Simulation summary

skutterudite Ge12LaPt4 / r²SCAN / plasma frequency 3.57 eV / rms Fermi velocity 3.80 ×10⁵ m/s / resistivity times mean free path 17.3 ×10⁻¹⁶ Ω m²
CuRuY3 (Pmmn) / r²SCAN / plasma frequency 2.89 eV / rms Fermi velocity 2.91 ×10⁵ m/s / resistivity times mean free path 18.3 ×10⁻¹⁶ Ω m² / lowest plasma frequency 2.61 eV / highest plasma frequency 3.08 eV / resistivity times mean free path along best axis 16.7 ×10⁻¹⁶ Ω m²
Al4AuBa2Zn3 (P-4m2) / r²SCAN / plasma frequency 4.81 eV / rms Fermi velocity 6.39 ×10⁵ m/s / resistivity times mean free path 14.3 ×10⁻¹⁶ Ω m² / lowest plasma frequency 3.69 eV / highest plasma frequency 5.28 eV / resistivity times mean free path along best axis 11.8 ×10⁻¹⁶ Ω m²
GeLa2Pt3 (Pmm2) / r²SCAN / plasma frequency 3.33 eV / rms Fermi velocity 4.43 ×10⁵ m/s / resistivity times mean free path 20.3 ×10⁻¹⁶ Ω m² / lowest plasma frequency 3.07 eV / highest plasma frequency 3.67 eV / resistivity times mean free path along best axis 16.9 ×10⁻¹⁶ Ω m²
MnRhRuZr (F-43m) / r²SCAN / plasma frequency 3.98 eV / rms Fermi velocity 3.29 ×10⁵ m/s / resistivity times mean free path 14.3 ×10⁻¹⁶ Ω m² / spin polarisation of current -32 %
Nb6MnGa2 (P-62m) / r²SCAN / plasma frequency 3.55 eV / rms Fermi velocity 3.29 ×10⁵ m/s / resistivity times mean free path 14.1 ×10⁻¹⁶ Ω m² / lowest plasma frequency 2.21 eV / highest plasma frequency 5.30 eV / resistivity times mean free path along best axis 6.53 ×10⁻¹⁶ Ω m²
CaAu4ZnGa2 (R-3m) / r²SCAN / plasma frequency 6.18 eV / rms Fermi velocity 9.77 ×10⁵ m/s / resistivity times mean free path 12.9 ×10⁻¹⁶ Ω m² / lowest plasma frequency 3.87 eV / highest plasma frequency 7.06 eV / resistivity times mean free path along best axis 10.2 ×10⁻¹⁶ Ω m²
Cr4NbZr (F-43m) / r²SCAN / plasma frequency 4.41 eV / rms Fermi velocity 4.41 ×10⁵ m/s / resistivity times mean free path 11.5 ×10⁻¹⁶ Ω m²
Pd7Sc3Si4 (C2/m) / r²SCAN / plasma frequency 2.78 eV / rms Fermi velocity 3.15 ×10⁵ m/s / resistivity times mean free path 21.9 ×10⁻¹⁶ Ω m² / lowest plasma frequency 2.29 eV / highest plasma frequency 3.18 eV / resistivity times mean free path along best axis 16.0 ×10⁻¹⁶ Ω m²
MgNSr (Cmcm) / r2SCAN+rVV10 / plasma frequency 3.06 eV / rms Fermi velocity 5.27 ×10⁵ m/s / resistivity times mean free path 28.4 ×10⁻¹⁶ Ω m² / lowest plasma frequency 0.82 eV / highest plasma frequency 3.98 eV / resistivity times mean free path along best axis 17.4 ×10⁻¹⁶ Ω m²
Pr2Pt3Si5 (Ibam) / r²SCAN / plasma frequency 3.05 eV / rms Fermi velocity 5.39 ×10⁵ m/s / resistivity times mean free path 30.7 ×10⁻¹⁶ Ω m² / lowest plasma frequency 2.33 eV / highest plasma frequency 3.46 eV / resistivity times mean free path along best axis 24.8 ×10⁻¹⁶ Ω m²
Ge4Rh6Sc (P-6m2) / r²SCAN / plasma frequency 2.96 eV / rms Fermi velocity 3.80 ×10⁵ m/s / resistivity times mean free path 23.4 ×10⁻¹⁶ Ω m² / lowest plasma frequency 2.69 eV / highest plasma frequency 3.44 eV / resistivity times mean free path along best axis 18.7 ×10⁻¹⁶ Ω m²
Ti3NbFe8 (R3m) / r²SCAN / plasma frequency 3.40 eV / rms Fermi velocity 3.00 ×10⁵ m/s / resistivity times mean free path 13.8 ×10⁻¹⁶ Ω m² / lowest plasma frequency 3.21 eV / highest plasma frequency 3.48 eV / resistivity times mean free path along best axis 13.0 ×10⁻¹⁶ Ω m²
Pr3Sn5 (Cmcm) / r²SCAN / plasma frequency 2.47 eV / rms Fermi velocity 3.20 ×10⁵ m/s / resistivity times mean free path 28.3 ×10⁻¹⁶ Ω m² / lowest plasma frequency 2.32 eV / highest plasma frequency 2.64 eV / resistivity times mean free path along best axis 24.6 ×10⁻¹⁶ Ω m²
Au2TiZn3 (C2/m) / r²SCAN / plasma frequency 3.25 eV / rms Fermi velocity 4.36 ×10⁵ m/s / resistivity times mean free path 21.7 ×10⁻¹⁶ Ω m² / lowest plasma frequency 1.91 eV / highest plasma frequency 4.46 eV / resistivity times mean free path along best axis 11.6 ×10⁻¹⁶ Ω m²
FeRhSi2Zr (I-4m2) / r²SCAN / plasma frequency 3.01 eV / rms Fermi velocity 3.01 ×10⁵ m/s / resistivity times mean free path 17.3 ×10⁻¹⁶ Ω m² / lowest plasma frequency 2.71 eV / highest plasma frequency 3.54 eV / resistivity times mean free path along best axis 13.4 ×10⁻¹⁶ Ω m²
CaCo4Ge4Sn2 (I-42m) / r²SCAN / plasma frequency 2.50 eV / rms Fermi velocity 3.16 ×10⁵ m/s / resistivity times mean free path 26.8 ×10⁻¹⁶ Ω m² / lowest plasma frequency 1.82 eV / highest plasma frequency 2.78 eV / resistivity times mean free path along best axis 22.4 ×10⁻¹⁶ Ω m²
Ag5Ba4Pt2 (P2/m) / r²SCAN / plasma frequency 2.73 eV / rms Fermi velocity 5.25 ×10⁵ m/s / resistivity times mean free path 35.7 ×10⁻¹⁶ Ω m² / lowest plasma frequency 2.58 eV / highest plasma frequency 2.90 eV / resistivity times mean free path along best axis 31.3 ×10⁻¹⁶ Ω m²
Hf6PdRh5 (Immm) / r²SCAN / plasma frequency 4.61 eV / rms Fermi velocity 4.72 ×10⁵ m/s / resistivity times mean free path 11.5 ×10⁻¹⁶ Ω m² / lowest plasma frequency 3.71 eV / highest plasma frequency 5.87 eV / resistivity times mean free path along best axis 7.24 ×10⁻¹⁶ Ω m²
CuNi8Y3 (R3m) / r²SCAN / plasma frequency 2.74 eV / rms Fermi velocity 2.48 ×10⁵ m/s / resistivity times mean free path 17.7 ×10⁻¹⁶ Ω m² / lowest plasma frequency 2.59 eV / highest plasma frequency 2.81 eV / resistivity times mean free path along best axis 16.7 ×10⁻¹⁶ Ω m²
Zr4MoIn3 (P4/mmm) / r²SCAN / plasma frequency 3.02 eV / rms Fermi velocity 3.16 ×10⁵ m/s / resistivity times mean free path 21.6 ×10⁻¹⁶ Ω m² / lowest plasma frequency 1.28 eV / highest plasma frequency 3.59 eV / resistivity times mean free path along best axis 15.8 ×10⁻¹⁶ Ω m²
CaRhAs (I41md) / r²SCAN / plasma frequency 3.30 eV / rms Fermi velocity 4.04 ×10⁵ m/s / resistivity times mean free path 21.8 ×10⁻¹⁶ Ω m² / lowest plasma frequency 3.25 eV / highest plasma frequency 3.32 eV / resistivity times mean free path along best axis 18.6 ×10⁻¹⁶ Ω m²
La2Pd9Ti (P4/mmm) / r²SCAN / plasma frequency 3.60 eV / rms Fermi velocity 5.68 ×10⁵ m/s / resistivity times mean free path 23.9 ×10⁻¹⁶ Ω m² / lowest plasma frequency 3.52 eV / highest plasma frequency 3.76 eV / resistivity times mean free path along best axis 22.7 ×10⁻¹⁶ Ω m²
Ac2PuN4 (I4/mmm) / r²SCAN / plasma frequency 1.68 eV / rms Fermi velocity 2.67 ×10⁵ m/s / resistivity times mean free path 48.9 ×10⁻¹⁶ Ω m² / lowest plasma frequency 0.61 eV / highest plasma frequency 2.01 eV / resistivity times mean free path along best axis 34.2 ×10⁻¹⁶ Ω m²